Simulation summary

Fr3HBrCl [C2/m] | r²SCAN | unit-cell volume (Z = 4) 1062 Å³
NbAu2 [P6/mmm] | r²SCAN+D4 | unit-cell volume 51.21 Å³ | number of atoms in the cell 3
Ti2NbN2 [I4/mmm] | r²SCAN | unit-cell volume (Z = 2) 114.6 Å³
Ba2HgSi [Fm-3m] | r²SCAN | unit-cell volume (16 atoms) 544.6 Å³
α-Zr [P63/mmc] | LAK | unit-cell volume 49.77 Å³ | number of atoms in the cell 2
Be2Mg3Se2Te3 [R3m] | PBEsol | unit-cell volume (hexagonal axes) 779.2 Å³ | number of atoms in the cell 30
FeNiP [P4/nmm] | r²SCAN+rVV10 | unit-cell volume 67.56 Å³ | number of atoms in the cell 6
RbKAu2C4 [I4/mmm] | r²SCAN | unit-cell volume 399.4 Å³ | number of formula units Z 2 | volume per atom 24.96 Å³
InTe3 [Cmcm] | rev-vdW-DF2 | unit-cell volume (16 atoms) 494.7 Å³
SnO2 [C2/c] | LDA (remark: doubtful: it relaxed to a cell whose proportions differ from the given one's by over 8%) | unit-cell volume 355.9 Å³ | number of atoms in the cell 24
LaBiGa2O6 [P4/mmm] | PET-OMat-S (machine-learned potential) | unit-cell volume 119.4 Å³ | number of atoms in the cell 10
Ba3PtCrO6 [C2/c] | PBE+U | unit-cell volume (Z = 4) 711.9 Å³ | volume per atom 16.18 Å³
V3S5Se [P3m1] | HSE06+D3(BJ) | unit-cell volume 149.0 Å³ | number of atoms in the cell 9
CH3N3O2S [P-1] | rVV10 | unit-cell volume (Z = 2) 223.3 Å³
WPtSi [Pnma] | PET-OMAD-S (machine-learned potential) | unit-cell volume 171.7 Å³ | number of atoms in the cell 12 | volume per atom 14.31 Å³
Ba3(O2)2I2 [C2/c] | r²SCAN+rVV10 | unit-cell volume 906.8 Å³ | number of atoms in the cell 36
MgPt5P [P4/mmm] | HSE06 | unit-cell volume (7 atoms) 105.6 Å³
Ru4Co5 [I4/mmm] | SevenNet-l3i5 (machine-learned potential) (remark: doubtful: it relaxed to a cell whose proportions differ from the given one's by over 8%) | unit-cell volume (18 atoms) 217.3 Å³
CsCrS2 [R-3m] | PBE | unit-cell volume (hexagonal axes, 12 atoms) 279.2 Å³
Ba3Zr2O7 [I4/mmm] | HSE06 | unit-cell volume (24 atoms) 382.8 Å³
Al2SnS [I-42d] | HSE06 | unit-cell volume 395.6 Å³ | number of atoms in the cell 16
tetragonal tungsten bronze Ba3Nb5O15 | r²SCAN | unit-cell volume 637.1 Å³ | number of formula units Z 2 | volume per atom 13.85 Å³
Ti2NAs [R3m] | r²SCAN | unit-cell volume (hexagonal axes) 153.9 Å³ | number of atoms in the cell 12
ordered Ga0.4Al0.6P0.8As0.2 [Cm] | PET-MAD-S 1.6 (machine-learned potential) | unit-cell volume 417.1 Å³ | number of atoms in the cell 20